First-principles data

| Crystal | Space group | Case | Method | Remark | Result | measured |
|---|---|---|---|---|---|---|
| orthorhombic LiLa2AuO2TeS | Pmm2, no. 25 | 1 + 1 superlattice | r2SCAN | doubtful | electron band mass 0.34 m_0 | - |
| tetragonal SeO2 | I4_1/amd, no. 141 | - | optB88-vdW | - | E_f -0.24 eV atom⁻¹ | SeO2 (P42/mbc): formation enthalpy -53.8 kcal/mol (298 K) |
| triclinic Lu2MgWO6 | P1, no. 1 | - | r²SCAN+U | - | total magnetic moment per atom 0.00 μ_B/atom | - |
| tetragonal Cu4Si | I-42m, no. 121 | - | PET-OMat-S (machine-learned potential) | - | E_f 0.08 eV atom⁻¹ | - |
| monoclinic K4NiPdS4 | C2/m, no. 12 | - | SCAN | - | calculated minimum direct band gap 1.454 eV | - |
| tetragonal VNiZn2 | P4/mmm, no. 123 | - | r2SCAN | - | volume-normalized absorption cross section of a small nanosphere in water (400–700 nm) 11 μm²/μm³; volume-normalized absorption cross section of a small nanosphere in water (700–1350 nm) 4.1 μm²/μm³ | - |
| rhombohedral Sr3Ca5Te8 | R-3m, no. 166 | - | r²SCAN+rVV10 | - | E_f -1.96 eV atom⁻¹ | - |
| K2(HF)4(HF2)F | P21/c | - | r2SCAN | - | ⟨q_Bader⟩(K) 0.92 e; ⟨q_Bader⟩(H) 0.74 e; ⟨q_Bader⟩(F) -0.79 e | - |
| rhombohedral SrBi2SnO6 | R3, no. 146 | - | r2SCAN | - | energy above hull (E_hull) 87 meV/atom; cohesive energy of the solid 4.46 eV atom⁻¹; density 7.65 g/cm^3; E_form (SOC) -1.701 eV atom⁻¹ | - |
| Y2RhPt3In2 | P3m1 | - | r2SCAN | - | R(450 nm) 48 %; R(550 nm) 52 %; R(633 nm) 55 %; R(650 nm) 56 % | - |
| graphite (C) | P6_3/mmc, no. 194 | at 300 K | r²SCAN+rVV10 | - | a-axis lattice thermal conductivity 1700 W m-1 K-1; b-axis lattice thermal conductivity 1700 W m-1 K-1; c-axis lattice thermal conductivity 9.4 W m-1 K-1 | thermal conductivity 2000 W/(m K) (graphite, in the basal plane, 298 K, HOPG), thermal conductivity 5.7 W/(m K) (graphite, along c, 300 K, pyrolytic) |
| monoclinic Mn2Ti3O8 | C2/m, no. 12 | - | r²SCAN+U, with HSE06's ε∞ | - | static dielectric constant 33.5 | - |
| Re(0001)/YVO4(100) (zircon structure) stack | - | - | r²SCAN+rVV10 | - | separation between the metal and substrate slabs 1.91 Å | - |
| orthorhombic Ti3NiIr2ZnAl2 | Amm2, no. 38 | - | r2SCAN | - | Bader volume averaged over Ti sites 9.8 Å³; Bader volume averaged over Ni sites 21.1 Å³; Bader volume averaged over Ir sites 25.6 Å³; Bader volume averaged over Zn sites 13.9 Å³; Bader volume averaged over Al sites 7.7 Å³ | - |
| rhombohedral Yb(OH)3 | R-3, no. 148 | - | HSE06 | - | calculated Eg 5.22 eV | - |
| monoclinic SOCl2 | P2_1/m, no. 11 | - | rev-vdW-DF2 | doubtful | electron band mass 4.91 m_0 | - |